Computed values

formula  space group  theory  remark  result
CuCrO2  R-3m  B3LYP  -  cell volume (hexagonal axes, Z = 3) 135.2 Å³
Co3InSn2  P4mm  rev-vdW-DF2  -  cell volume 101.2 Å³; number of atoms in the cell 6; volume per atom 16.87 Å³
CdCoO2  P4/nmm  r²SCAN  not the ground state  cell volume (8 atoms) 90.93 Å³
SrHOI  P63mc  PBEsol  -  cell volume 175.0 Å³; number of atoms in the cell 8